We ran GGA-PBEsol on HfZrSi2C4 [Cm] and found that its unit cell volume (32 atoms) is 403.5 Å³.
We ran PBE0 on CdCl2-type ferrous chloride and found that its unit-cell volume (hexagonal axes, Z = 3) is 224.6 Å³.
We ran r²SCAN+U on Co1 Li2 O3 [#12] and found that its unit cell volume is 190.8 Å³, its number of formula units Z is 4 and its volume per atom is 7.950 Å³.
We ran MACE-MPA-0 (machine-learned potential) on As1 Ca1 Cu1 [#109] and found that its conventional cell volume is 247.0 Å³ and its number of atoms in the cell is 12.
We ran r²SCAN+rVV10 on Np1 Rb2 S6 Sr2 [#12] and found that its unit-cell volume is 688.4 Å³, its number of atoms in the cell is 22 and its volume per atom is 31.29 Å³.
We ran MS0 on Au1 Ga2 In1 La1 [#44] and found that its unit-cell volume (Z = 2) is 217.9 Å³.
We ran PET-MAD-S 1.6 (machine-learned potential) on C3 Nb1 Ta1 Ti1 [#107] and found that its unit-cell volume is 130.6 Å³, its number of formula units Z is 2 and its volume per atom is 10.88 Å³.
We ran r²SCAN on N1 O1 Zr3 [#148] and found that its unit-cell volume (hexagonal axes) is 432.6 Å³, its number of formula units Z is 6 and its volume per atom is 14.42 Å³.
When ScPd6Ga2 [C2/m] is calculated with r²SCAN, the unit cell volume (Z = 2) is 275.8 Å³.
When ZnAl2Se4 [Aem2] is calculated with PET-OMAD-S (machine-learned potential), the cell volume V (28 atoms) is 659.4 Å³.
When C2 Cr1 Mo1 [#187] is calculated with HSE, the unit cell volume (Z = 1) is 36.37 Å³.
When anti-K2NiF4-type Ca4Sb2O is calculated with DFT-LDA, the unit cell volume (Z = 2) is 334.1 Å³ and the volume per atom is 23.86 Å³.
When ytterbium monoxide [#225] is calculated with revTPSS, the unit-cell volume is 103.4 Å³, the number of formula units Z is 4 and the volume per atom is 12.92 Å³.
We ran GGA-PBE on C7 Ta4 Ti2 W1 [#8] and found that its cell volume is 303.6 Å³ and its number of formula units Z is 2.
When Hf1 Pt1 Zn1 [#63] is calculated with GGA-PBEsol, the volume of the unit cell (Z = 4) is 200.3 Å³.
When Ge1 Ni6 Si1 Sn1 [#174] is calculated with GGA-PBE, the conventional cell volume is 115.9 Å³, the number of atoms in the cell is 9 and the volume per atom is 12.88 Å³.